Computed values

r²SCAN-L run on Hf4CrAlN2 [P-6m2] (remark: doubtful) finished: conventional cell volume (8 atoms) = 120.6 Å³
r²SCAN run on Cd5STe4 [I4/m] finished: conventional cell volume = 535.7 Å³, number of atoms in the cell = 20
optB88-vdW run on NbZrS2Te2 [P2/m] finished: conventional cell volume = 152.4 Å³, number of atoms in the cell = 6
PBE run on trigonal CWZr [No. 156] finished: conventional cell volume = 43.51 Å³, number of atoms in the cell = 3, volume per atom = 14.50 Å³
PBEsol run on monoclinic Hg4MgS2Se2Te [No. 5] finished: conventional cell volume = 1116 Å³, number of formula units Z = 4
PBE run on HfV3Si3Ge [Pm] finished: conventional cell volume = 117.3 Å³, number of atoms in the cell = 8
SevenNet-l3i5 (machine-learned potential) run on chalcopyrite magnesium germanium phosphide finished: conventional cell volume (Z = 4) = 361.3 Å³
rev-vdW-DF2 run on monoclinic BiGeSbTe4 [No. 8] finished: conventional cell volume = 908.8 Å³, number of atoms in the cell = 28
r²SCAN run on hexagonal BaGd4O13Si3 [No. 173] finished: conventional cell volume (Z = 2) = 554.8 Å³, volume per atom = 13.21 Å³
r²SCAN+U run on monoclinic AgF3Mn [No. 12] finished: conventional cell volume (20 atoms) = 280.4 Å³
r²SCAN run on hexagonal AsPdSc [No. 189] finished: conventional cell volume (Z = 3) = 154.3 Å³, volume per atom = 17.15 Å³
PBEsol run on rhombohedral BiLi4Nb2O12Ta [No. 146] finished: conventional cell volume (hexagonal axes, Z = 3) = 645.0 Å³